DFT results

[r²SCAN] V2Mo13 (space group P-1): E_hull = 1 meV atom⁻¹, cohesive energy of the solid = 5.56 eV per atom, density of states at the Fermi level = 0.47 per eV per atom, Sommerfeld parameter γ from the bare DOS at EF = 16.5 mJ/(mol K²), crystallographic density Dx = 9.76 g/cm³
[r2SCAN, harmonic, at constant volume] Ba3Zr2O6 (space group I4/mmm): Cv (r2SCAN, harmonic, T = 298 K) = 239 J/(mol K)
[r2SCAN, harmonic] OsGa3 (space group P42/mnm): upper-to-lower edge frequency ratio of the lowest phonon band gap (r2SCAN, 1 if no gap) = 1.12, vibrational zero-point energy at the r²SCAN level = 30.6 meV atom⁻¹, S_vib(298 K, r2SCAN) = 136.4 J/(mol K)
[r²SCAN] La4Pd3Zn (space group Pmm2): E_hull = 15 meV atom⁻¹, cohesive energy of the solid = 4.39 eV per atom, density of states at the Fermi level = 0.78 per eV per atom, Sommerfeld parameter γ from the bare DOS at EF = 14.64 mJ/(mol K²), crystallographic density Dx = 7.46 g/cm³
[r²SCAN] Ti3Ta2Al3 (space group Immm): E_hull = 57 meV atom⁻¹, cohesive energy of the solid = 5.41 eV per atom, density of states at the Fermi level = 0.70 per eV per atom, Sommerfeld parameter γ from the bare DOS at EF = 13.12 mJ/(mol K²), crystallographic density Dx = 7.31 g/cm³, formation energy per atom including spin-orbit coupling = -0.316 eV per atom
[PBEsol+DMFT] Co5Pt6Ni (space group Immm): Sommerfeld constant = 204.0 mJ/(mol K²)
[PBEsol+DMFT] VPtAl2 (space group P4/mmm): Sommerfeld constant = 18.956 mJ/(mol K²)
[r²SCAN] YCo2Ga3 (space group P6/mmm): E_hull = 81 meV atom⁻¹, cohesive energy of the solid = 4.06 eV per atom, density of states at the Fermi level = 0.45 per eV per atom, Sommerfeld parameter γ from the bare DOS at EF = 6.30 mJ/(mol K²), crystallographic density Dx = 7.42 g/cm³
[r²SCAN] Y3MgPd8 (space group R3m): E_hull = 112 meV atom⁻¹, cohesive energy of the solid = 4.67 eV per atom, density of states at the Fermi level = 0.36 per eV per atom, Sommerfeld parameter γ from the bare DOS at EF = 10.2 mJ/(mol K²), crystallographic density Dx = 8.66 g/cm³
[r²SCAN] Hf2VNi2Pd2As4 (space group Pm): E_hull = 21 meV atom⁻¹, cohesive energy of the solid = 4.93 eV per atom, density of states at the Fermi level = 0.26 per eV per atom, Sommerfeld parameter γ from the bare DOS at EF = 6.8 mJ/(mol K²), crystallographic density Dx = 9.63 g/cm³, formation energy per atom including spin-orbit coupling = -0.709 eV per atom
[PBEsol+DMFT] C10H12Br2CuN4O2 (space group P-1), P = 4 GPa: Sommerfeld constant = 16.55 mJ/(mol K²)
[r²SCAN] Zr3PdO (space group Cmcm): E_hull = 0.0 meV atom⁻¹, cohesive energy of the solid = 6.28 eV per atom, density of states at the Fermi level = 0.52 per eV per atom, Sommerfeld parameter γ from the bare DOS at EF = 6.15 mJ/(mol K²), crystallographic density Dx = 7.73 g/cm³
[r2SCAN+rVV10] EuGa2Te4 (space group Cccm): E_hull = 0.0 meV atom⁻¹, cohesive energy of the solid = 3.49 eV per atom, density of states at the Fermi level = 0.23 per eV per atom, Sommerfeld parameter γ from the bare DOS at EF = 3.78 mJ/(mol K²), crystallographic density Dx = 5.97 g/cm³, formation energy per atom including spin-orbit coupling = -0.842 eV per atom
[PBEsol+DMFT] CoFe (space group R-3m): Sommerfeld constant = 20.80 mJ/(mol K²)
[r²SCAN] CuAl2O4 (space group I41/amd): S_vib(50 K) = 5.6 J/(mol K), S_vib(100 K) = 18.9 J/(mol K), S_vib(200 K) = 58.8 J/(mol K), S_vib(298 K) = 100.1 J/(mol K), S_vib(600 K) = 199.5 J/(mol K), S_vib(1000 K) = 282.8 J/(mol K); vs lab value: CuAl2O4 (Fd-3m): standard entropy = 111.3 J/(mol K) (298 K)
[r²SCAN] Y2Ga2Te (space group R-3m): E_hull = 0.0 meV atom⁻¹, cohesive energy of the solid = 4.40 eV per atom, density of states at the Fermi level = 0.16 per eV per atom, Sommerfeld parameter γ from the bare DOS at EF = 1.90 mJ/(mol K²), crystallographic density Dx = 6.07 g/cm³, formation energy per atom including spin-orbit coupling = -1.159 eV per atom
[r²SCAN] InAl8 (space group I4/mmm): E_hull = 87 meV atom⁻¹, cohesive energy of the solid = 3.37 eV per atom, density of states at the Fermi level = 0.41 per eV per atom, Sommerfeld parameter γ from the bare DOS at EF = 8.82 mJ/(mol K²), crystallographic density Dx = 3.59 g/cm³
[PBEsol+DMFT] La2RuGe (space group Amm2): Sommerfeld constant = 4.844 mJ/(mol K²)
[r²SCAN] CaFeSi3 (space group I4mm): E_hull = 176 meV atom⁻¹, cohesive energy of the solid = 4.39 eV per atom, density of states at the Fermi level = 0.50 per eV per atom, Sommerfeld parameter γ from the bare DOS at EF = 5.85 mJ/(mol K²), crystallographic density Dx = 3.74 g/cm³
[r²SCAN] OsSbSe (space group P21/c): S_vib(50 K) = 6.3 J/(mol K), S_vib(100 K) = 27.6 J/(mol K), S_vib(200 K) = 66.3 J/(mol K), S_vib(298 K) = 93.3 J/(mol K), S_vib(600 K) = 144.0 J/(mol K), S_vib(1000 K) = 181.8 J/(mol K)
[PBEsol] half-Heusler LiCdAs (space group F-43m): lowest q = 0 optical phonon frequency ν_opt (minus sign if imaginary) = 156.4 1/cm, isotropically averaged linear thermal expansion coefficient (TEC) at 300 K = 16.16 ×10⁻⁶ K⁻¹, Grüneisen constant γ at 300 K = 1.339, Cp(300 K) = 71.34 J/(mol K), entropy at 298.15 K = 103.35 J/(mol K)
[r²SCAN] ordered Sr0.75Ca0.25 (space group Pm-3m): E_hull = 21 meV atom⁻¹, cohesive energy of the solid = 1.85 eV per atom, density of states at the Fermi level = 0.81 per eV per atom, Sommerfeld parameter γ from the bare DOS at EF = 1.90 mJ/(mol K²), crystallographic density Dx = 2.36 g/cm³
[r²SCAN] LiCaNp2O8 (space group C2/m): E_hull = 64 meV atom⁻¹, cohesive energy of the solid = 5.80 eV per atom, density of states at the Fermi level = 0.55 per eV per atom, Sommerfeld parameter γ from the bare DOS at EF = 15.7 mJ/(mol K²), crystallographic density Dx = 6.55 g/cm³, formation energy per atom including spin-orbit coupling = -2.916 eV per atom
[r2SCAN+rVV10] BeI2 (space group I41/acd): S_vib(50 K) = 25.2 J/(mol K), S_vib(100 K) = 52.8 J/(mol K), S_vib(200 K) = 89.7 J/(mol K), S_vib(298 K) = 115.2 J/(mol K), S_vib(600 K) = 164.4 J/(mol K), S_vib(1000 K) = 201.9 J/(mol K); vs lab value: BeI2 (tetragonal): standard entropy = 120.5 J/(mol K) (298 K)